Within r2SCAN+rVV10 shifted to the HSE06 gap, BaCl6Mg2 [P-31m] is found to have a refractive index at long wavelengths of 1.68, an electronic permittivity of 2.81, a refractive index at 589 nm of 1.70, a birefringence at long wavelengths of 0.003, a birefringence at 589 nm of 0.003 and a Abbe number of 49.

Within r2SCAN+rVV10 shifted to the HSE06 gap, Ag2BaS3SiTe [P1] is found to have a refractive index at long wavelengths of 2.52, an electronic permittivity of 6.35, a refractive index at 589 nm of 2.71, a birefringence at long wavelengths of 0.166, a birefringence at 589 nm of 0.227 and an onset of direct absorption at 1 per μm of 2.72 eV.

Sc2GeTe4 [C2/m] was studied in r2SCAN+rVV10 shifted to the HSE06 gap, where its refractive index at long wavelengths equals 3.74, its electronic permittivity equals 14.0, its refractive index at 589 nm equals 5.28, its birefringence at long wavelengths equals 0.189, its birefringence at 589 nm equals 1.243 and its onset of direct absorption at 1 per μm equals 1.27 eV.

CaClCuO3Sm [P4/nmm] was studied in r2SCAN shifted to the HSE06 gap, where its refractive index at long wavelengths equals 2.09, its electronic permittivity equals 4.35, its refractive index at 589 nm equals 2.19, its birefringence at long wavelengths equals 0.319, its birefringence at 589 nm equals 0.438 and its Abbe number equals 11.

Cs2CuPuI6 [C2/m] was studied in r2SCAN+rVV10 shifted to the HSE06 gap, where its refractive index at long wavelengths equals 1.95, its electronic permittivity equals 3.81, its refractive index at 589 nm equals 2.02, its birefringence at long wavelengths equals 0.056, its birefringence at 589 nm equals 0.096 and its onset of direct absorption at 1 per μm equals 2.64 eV.

Within r2SCAN+U+rVV10 shifted to the HSE06 gap, Rb2LiCrCl6 [P-3m1] is found to have a refractive index at long wavelengths of 1.76, an electronic permittivity of 3.09, a refractive index at 589 nm of 1.79, a birefringence at long wavelengths of 0.006, a birefringence at 589 nm of 0.006 and a Abbe number of 30.

Within r2SCAN+rVV10 shifted to the HSE06 gap, AgBr6LiPu [P-31c] is found to have a refractive index at long wavelengths of 2.17, an electronic permittivity of 4.71, a refractive index at 589 nm of 2.39, a birefringence at long wavelengths of 0.058, a birefringence at 589 nm of 0.162 and an onset of direct absorption at 1 per μm of 1.62 eV.

C14H12ClCoN11 [P2_1] was studied in r2SCAN+rVV10 shifted to the HSE06 gap, where its refractive index at long wavelengths equals 1.75, its electronic permittivity equals 3.05, its refractive index at 589 nm equals 1.78, its birefringence at long wavelengths equals 0.060, its birefringence at 589 nm equals 0.064 and its Abbe number equals 33.

H2ISm [R-3m] was studied in r2SCAN+rVV10 shifted to the HSE06 gap, where its refractive index at long wavelengths equals 2.41, its electronic permittivity equals 5.80, its refractive index at 589 nm equals 2.61, its birefringence at long wavelengths equals 0.088, its birefringence at 589 nm equals 0.191 and its onset of direct absorption at 1 per μm equals 2.64 eV.

O9RbU3 [Cmmm] was studied in r2SCAN+U shifted to the HSE06 gap, where its refractive index at long wavelengths equals 2.06, its electronic permittivity equals 4.23, its refractive index at 589 nm equals 2.13, its birefringence at long wavelengths equals 0.048, its birefringence at 589 nm equals 0.054 and its Abbe number equals 19.

Cl8GeRb6 [R-3] was studied in r2SCAN+rVV10 shifted to the HSE06 gap, where its refractive index at long wavelengths equals 1.69, its electronic permittivity equals 2.85, its refractive index at 589 nm equals 1.72, its birefringence at long wavelengths equals 0.001, its birefringence at 589 nm equals 0.001 and its Abbe number equals 29.

Within r2SCAN+U+rVV10 shifted to the HSE06 gap, Sr2VCl6 [P21/c] is found to have a refractive index at long wavelengths of 1.77, an electronic permittivity of 3.14, a refractive index at 589 nm of 1.79, a birefringence at long wavelengths of 0.017, a birefringence at 589 nm of 0.018 and a Abbe number of 47.

Within r2SCAN shifted to the HSE06 gap, BrCa2H3 [P-3m1] is found to have a refractive index at long wavelengths of 2.07, an electronic permittivity of 4.30, a refractive index at 589 nm of 2.19, a birefringence at long wavelengths of 0.097, a birefringence at 589 nm of 0.165 and an onset of direct absorption at 1 per μm of 2.85 eV.

Within r2SCAN+rVV10 shifted to the HSE06 gap, Ag2Br4Sr [C2/m] is found to have a refractive index at long wavelengths of 1.90, an electronic permittivity of 3.62, a refractive index at 589 nm of 1.96, a birefringence at long wavelengths of 0.060, a birefringence at 589 nm of 0.073 and a Abbe number of 22.

BrOTl [Pmmn] was studied in r2SCAN+rVV10 shifted to the HSE06 gap, where its refractive index at long wavelengths equals 2.27, its electronic permittivity equals 5.17, its refractive index at 589 nm equals 2.56, its birefringence at long wavelengths equals 0.179, its birefringence at 589 nm equals 0.310 and its onset of direct absorption at 1 per μm equals 1.90 eV.

Within r2SCAN+rVV10 shifted to the HSE06 gap, CaCl6LaRb [P-31c] is found to have a refractive index at long wavelengths of 1.60, an electronic permittivity of 2.57, a refractive index at 589 nm of 1.62, a birefringence at long wavelengths of 0.020, a birefringence at 589 nm of 0.021 and a Abbe number of 48.